First-principles data

We ran r2SCAN on As1 La1 O1 Pd1 (R-3m) and found that its net moment is 0.0 μB/atom.

When Cl9 Cu1 Hg2 Rb3 (C2/m) is calculated with r2SCAN+U+rVV10, the net moment is 0.0 μB/atom.